Within r2SCAN+rVV10, YPSe3S (P-1) is found to have a vibrational free energy (50 K) of 36 meV/atom, a vibrational free energy (100 K) of 32 meV/atom, a vibrational free energy (200 K) of 12 meV/atom, a vibrational free energy (298 K) of -18 meV/atom, a vibrational free energy (600 K) of -151 meV/atom and a vibrational free energy (1000 K) of -387 meV/atom.

WPO5 (P212121) was studied in r2SCAN+U, where its vibrational free energy (50 K) equals 88 meV/atom, its vibrational free energy (100 K) equals 87 meV/atom, its vibrational free energy (200 K) equals 79 meV/atom, its vibrational free energy (298 K) equals 65 meV/atom, its vibrational free energy (600 K) equals -10 meV/atom and its vibrational free energy (1000 K) equals -161 meV/atom.

CsCoCl3 (P63/mmc) was studied in r2SCAN+U+rVV10, where its vibrational free energy (50 K) equals 25 meV/atom, its vibrational free energy (100 K) equals 20 meV/atom, its vibrational free energy (200 K) equals -4 meV/atom, its vibrational free energy (298 K) equals -40 meV/atom, its vibrational free energy (600 K) equals -191 meV/atom and its vibrational free energy (1000 K) equals -452 meV/atom.

Within r2SCAN, half-Heusler MnPtSn (F$\bar{4}$3m) is found to have a vibrational free energy (50 K) of 24 meV/atom, a vibrational free energy (100 K) of 19 meV/atom, a vibrational free energy (200 K) of -4 meV/atom, a vibrational free energy (298 K) of -39 meV/atom, a vibrational free energy (600 K) of -189 meV/atom and a vibrational free energy (1000 K) of -447 meV/atom.

Hf$_3$GeO$_8$ (P$\bar{4}$3m) was studied in r2SCAN, where its vibrational free energy (50 K) equals 72 meV/atom, its vibrational free energy (100 K) equals 71 meV/atom, its vibrational free energy (200 K) equals 63 meV/atom, its vibrational free energy (298 K) equals 48 meV/atom, its vibrational free energy (600 K) equals -33 meV/atom and its vibrational free energy (1000 K) equals -194 meV/atom.

Within r2SCAN, Ba$_2$Zn$_2$As$_2$O (C2/m) is found to have a vibrational free energy (50 K) of 26 meV/atom, a vibrational free energy (100 K) of 21 meV/atom, a vibrational free energy (200 K) of -2 meV/atom, a vibrational free energy (298 K) of -36 meV/atom, a vibrational free energy (600 K) of -183 meV/atom and a vibrational free energy (1000 K) of -439 meV/atom.

Within r2SCAN+U, Mg$_3$Ni$_5$O$_8$ (R$\bar{3}$m) is found to have a vibrational free energy (50 K) of 65 meV/atom, a vibrational free energy (100 K) of 65 meV/atom, a vibrational free energy (200 K) of 59 meV/atom, a vibrational free energy (298 K) of 45 meV/atom, a vibrational free energy (600 K) of -33 meV/atom and a vibrational free energy (1000 K) of -193 meV/atom.

Ba$_7$Nb(BO$_3$)$_6$ (R$\bar{3}$) was studied in r2SCAN, where its vibrational free energy (50 K) equals 81 meV/atom, its vibrational free energy (100 K) equals 79 meV/atom, its vibrational free energy (200 K) equals 67 meV/atom, its vibrational free energy (298 K) equals 47 meV/atom, its vibrational free energy (600 K) equals -46 meV/atom and its vibrational free energy (1000 K) equals -221 meV/atom.

BaCeN$_2$ (P6$_3$/mmc) was studied in r2SCAN, where its vibrational free energy (50 K) equals 38 meV/atom, its vibrational free energy (100 K) equals 34 meV/atom, its vibrational free energy (200 K) equals 17 meV/atom, its vibrational free energy (298 K) equals -10 meV/atom, its vibrational free energy (600 K) equals -135 meV/atom and its vibrational free energy (1000 K) equals -359 meV/atom.

Within r2SCAN, Cu$_3$O$_2$F$_2$ (P2$_1$/c) is found to have a vibrational free energy (50 K) of 55 meV/atom, a vibrational free energy (100 K) of 53 meV/atom, a vibrational free energy (200 K) of 41 meV/atom, a vibrational free energy (298 K) of 21 meV/atom, a vibrational free energy (600 K) of -78 meV/atom and a vibrational free energy (1000 K) of -267 meV/atom.

MnIr$_3$ (Pm$\bar{3}$m) was studied in r2SCAN, where its vibrational free energy (50 K) equals 28 meV/atom, its vibrational free energy (100 K) equals 24 meV/atom, its vibrational free energy (200 K) equals 4 meV/atom, its vibrational free energy (298 K) equals -27 meV/atom, its vibrational free energy (600 K) equals -166 meV/atom and its vibrational free energy (1000 K) equals -410 meV/atom.

ScP3O9 (Cc) was studied in r2SCAN, where its vibrational free energy (50 K) equals 100 meV/atom, its vibrational free energy (100 K) equals 98 meV/atom, its vibrational free energy (200 K) equals 91 meV/atom, its vibrational free energy (298 K) equals 78 meV/atom, its vibrational free energy (600 K) equals 8 meV/atom and its vibrational free energy (1000 K) equals -135 meV/atom.

In$_4$As$_3$P (P$\bar{4}$3m) was studied in r2SCAN+rVV10, where its vibrational free energy (50 K) equals 29 meV/atom, its vibrational free energy (100 K) equals 24 meV/atom, its vibrational free energy (200 K) equals 2 meV/atom, its vibrational free energy (298 K) equals -31 meV/atom, its vibrational free energy (600 K) equals -175 meV/atom and its vibrational free energy (1000 K) equals -426 meV/atom.

Ho$_2$ZnS$_4$ (Pnma) was studied in r2SCAN, where its vibrational free energy (50 K) equals 34 meV/atom, its vibrational free energy (100 K) equals 30 meV/atom, its vibrational free energy (200 K) equals 12 meV/atom, its vibrational free energy (298 K) equals -17 meV/atom, its vibrational free energy (600 K) equals -148 meV/atom and its vibrational free energy (1000 K) equals -381 meV/atom.

Within r2SCAN, Sr2NiN2 (I4/mmm) is found to have a vibrational free energy (50 K) of 48 meV/atom, a vibrational free energy (100 K) of 45 meV/atom, a vibrational free energy (200 K) of 31 meV/atom, a vibrational free energy (298 K) of 7 meV/atom, a vibrational free energy (600 K) of -106 meV/atom and a vibrational free energy (1000 K) of -313 meV/atom.

KLiTiSe$_3$ (C2/c) was studied in r2SCAN+rVV10, where its vibrational free energy (50 K) equals 29 meV/atom, its vibrational free energy (100 K) equals 24 meV/atom, its vibrational free energy (200 K) equals 1 meV/atom, its vibrational free energy (298 K) equals -32 meV/atom, its vibrational free energy (600 K) equals -177 meV/atom and its vibrational free energy (1000 K) equals -428 meV/atom.